Calculated properties

We ran MS-B86bl on Zn2Cd2SeTe3 (Amm2) and found that its unit cell volume (16 atoms) is 489.4 Å³ and its volume per atom is 30.59 Å³.

When hexagonal KBaSb (P-62m, no. 189) is calculated with PET-OMat-S (machine-learned potential), the unit cell volume (Z = 3) is 376.0 Å³.

We ran r2SCAN on MnPd5H4 (Cmmm) and found that its unit cell volume (20 atoms) is 200.4 Å³.

When tetragonal Sc2NiZn (P4/mmm, no. 123) is calculated with AM05, the unit cell volume is 66.71 Å³ and the number of formula units Z is 1.

When orthorhombic BiIn2Se4 (Imma, no. 74) is calculated with r2SCAN+rVV10, the unit cell volume (Z = 4) is 816.5 Å³.

We ran PBEsol on monoclinic Ca2ZnO3 (Cc, no. 9) and found that its unit cell volume is 363.2 Å³ and its number of formula units Z is 4.

We ran PET-MAD-S 1.6 (machine-learned potential) on tetragonal Mg4AuCu (I422, no. 97) and found that its unit cell volume is 227.5 Å³, its number of formula units Z is 2 and its volume per atom is 18.96 Å³.

We ran GFN1-xTB (tight binding) on trigonal GaAl2PAs2 (P3m1, no. 156) and found that its unit cell volume is 133.0 Å³, its number of formula units Z is 1 and its volume per atom is 22.16 Å³.

When trigonal ordered Ga0.5Al0.5N (P3m1, no. 156) is calculated with LDA, the unit cell volume is 42.77 Å³ and the number of atoms in the cell is 4.

We ran HSE06 on tetragonal BeZnGe2Sb4 (I-4, no. 82) and found that its unit cell volume (Z = 2) is 429.8 Å³ and its volume per atom is 26.86 Å³.

We ran r2SCAN+rVV10 on CuTe (F-43m) and found that its unit cell volume is 196.0 Å³ and its number of atoms in the cell is 8.

We ran PBE on Y2MnRh3 (R-3m) and found that its unit cell volume (hexagonal axes) is 321.1 Å³, its number of formula units Z is 3 and its volume per atom is 17.84 Å³.

When trigonal InAlPAs (P3m1, no. 156) is calculated with PBE+D3(BJ), the unit cell volume is 97.17 Å³ and the number of atoms in the cell is 4.

When trigonal InGa3P3As (P3m1, no. 156) is calculated with PBEsol, the unit cell volume (8 atoms) is 176.1 Å³ and the volume per atom is 22.01 Å³.

We ran PBE on rhombohedral TiGaO3 (R3c, no. 161) and found that its unit cell volume (hexagonal axes, 30 atoms) is 319.4 Å³.

We ran r2SCAN on Ca5Se4Te (I4/m) and found that its unit cell volume is 548.2 Å³ and its number of formula units Z is 2.